crystal	space group	theory	remark	Pugh's ductility index (B/G)	P-wave velocity VP [km/s]	transverse wave speed cT [km/s]	average sound velocity [km/s]	Debye temperature [K]	theoretical minimum κL [W/(m·K)]
Ni5Pt7	Pmm2	r2SCAN meta-GGA	metallic, and in good metals electrons carry most of the heat	2.44	4.56	2.35	2.63	327	0.90
La2Ni3CuSi4	P-4m2	r2SCAN meta-GGA	metallic, and in good metals electrons carry most of the heat	1.80	5.87	3.32	3.69	433	1.1
Ta4Nb5W	P4/mmm	r2SCAN meta-GGA	metallic, and in good metals electrons carry most of the heat	4.00	4.53	1.96	2.22	253	0.69
Sr2Ca6Au	Fm-3m	r2SCAN meta-GGA	metallic, and in good metals electrons carry most of the heat	2.33	3.23	1.69	1.89	161	0.30